Formula & Symmetry & Method & Remark & DFT-r2SCAN reaction barrier for H2 dissociation from the adsorbed molecular precursor [eV] & H2 dissociation barrier starting from the gas-phase molecule at the r2SCAN level [eV] & Final-state energy for H2 dissociation onto adjacent sites (r2SCAN) [eV] & r2SCAN TS energy for H2 dissociation relative to the gas-phase molecule and clean surface [eV] \\
\hline
(131) Sc5HfN6 surface & C2/m, #12 & r2SCAN meta-GGA & on (131), next to N and Sc & 0.59 & 0.498 & 0.35 & 0.50 \\